Calculated properties

SrScHfPt2 (100) [I-4m2], 6.8 Å film by r²SCAN -> average DOS within approximately ±0.2 eV of the Fermi level 0.864 states/eV per atom
HfNb2S6 [P-31m] by LDA (remark: without LO-TO splitting) -> highest Γ-point phonon frequency 378 cm^-1
La5Pd5Pt2 [C2/m] by r²SCAN -> number of electrons in occupied 5d states per La atom 2.0, DOS-weighted average of E − E_F over occupied La 5d states -2.54 eV, number of electrons in occupied 4f states per La atom 0.2, DOS-weighted average of E − E_F over occupied La 4f states -2.44 eV, number of electrons in occupied 4d states per Pd atom 9.3, DOS-weighted average of E − E_F over occupied Pd 4d states -3.15 eV
ordered Ti3Ga0.5Al0.5 [P-6m2] by r²SCAN -> σ_abs/V for a small spherical nanoparticle in water at λ = 400–700 nm 13 μm²/μm³, σ_abs/V for a small spherical nanoparticle in water at λ = 700–1350 nm 5.0 μm²/μm³